Calculated properties

| Compound | Space group | System | experiment | Theory | c-axis lattice thermal conductivity at 300 K from the Boltzmann transport equation with r2SCAN [W/mK] |
|---|---|---|---|---|---|
| Ho6BiSbO6 | Cm, no. 8 | temperature: 300 | - | r2SCAN | 1.41 |
| AlN (aluminum nitride) | F-43m, no. 216 | temperature: 300 | AlN (wurtzite, P63mc): thermal conductivity = 2.85 W/(cm K) (300 K, highest measured value) | r2SCAN | 313.13 |